Simulation summary

formula, symmetry, theory, remark, net moment [μB/formula unit]
NaTlCdF₆, "I4mm, No. 107", r²SCAN, -, 0.00
CaIr₂GaSi, "P4/nmm, No. 129", r²SCAN, -, 0.00
Ca₂HgO₂Cl₂, "C2/m, No. 12", r2SCAN+rVV10, -, 0.00
LaHS, "P6₃/mmc, No. 194", HSEsol, -, 0.00
TaMoS4, Cmm2, r2SCAN+rVV10, -, 0.00
K₃Zn₄InF₁₂, "Im3̄m, No. 229", r2SCAN+rVV10, -, 0.00
YRuB2, Pnma, r²SCAN, -, 0.00
Gd₄S₃Br₆, "C2/c, No. 15", PBE+U, -, 0.00
Zn₄MnSe₄Te, "I4̄, No. 82", PBEsol0, another spin order may be lower, 5.0
TmAuSi, "P6̄m2, No. 187", r²SCAN, 4f moments left out, 0.00
TlAlGeSiO₆, "I4₁/a, No. 88", r²SCAN, -, 0.00
TaNi2, I4/mmm, r²SCAN, -, 0.00